According to BEEF-vdW, Mn2FeZn (P4/mmm, tetragonal) has a formation enthalpy of 0.12 eV/atom.

According to PBEsol, In7AlN8 (Amm2, orthorhombic) has a formation enthalpy of -0.15 eV/atom.

According to r2SCAN, Cs2Li4UO6 (P-3m1, trigonal) has a formation enthalpy of -2.29 eV/atom.

At the PET-OMAD-S (machine-learned potential) level, NaSbSSe (R3m, rhombohedral) shows a formation enthalpy of -0.63 eV/atom.

At the PET-MAD-S 1.6 (machine-learned potential) level, Sc8CuRuRh2 (I4/mmm) shows a formation enthalpy of -0.52 eV/atom.

According to r2SCAN+D3(BJ), SrAl2SnO6 (P-3m1, trigonal) has a formation enthalpy of -2.66 eV/atom.

At the r2SCAN+SOC level, In3PAs2 (Imm2, orthorhombic) (remark: doubtful: it includes the strain energy of another functional's geometry) shows a formation enthalpy of -0.38 eV/atom.

At the HSE06 level, zircon lutetium vanadate shows a formation enthalpy of -3.10 eV/atom.

At the r2SCAN level, Sc2Hf3TiN6 (C2/m, monoclinic) shows a formation enthalpy of -2.03 eV/atom.

According to vdW-DF3-opt2, Hf2ZrS4Te2 (P3m1, trigonal) has a formation enthalpy of -1.43 eV/atom.

According to BEEF-vdW, Ba2SrMg (P4mm) (remark: doubtful: it includes the strain energy of another functional's geometry) has a formation enthalpy of -0.01 eV/atom.

According to MS2, Pt7Zn2 (P-31m, trigonal) (remark: doubtful: it includes the strain energy of another functional's geometry) has a formation enthalpy of -0.27 eV/atom.

At the r2SCAN level, Ca2Ag12Al5 (R-3m, rhombohedral) shows a formation enthalpy of -0.17 eV/atom.

At the r2SCAN level, MgCo (Fd-3m, cubic) shows a formation enthalpy of 0.04 eV/atom.

At the r2SCAN+rVV10+SOC level, Hf2ZrNbN3 (R3m) shows a formation enthalpy of -1.49 eV/atom.

According to r2SCAN+U, LiCrV2O7 (C2, monoclinic) has a formation enthalpy of -2.40 eV/atom.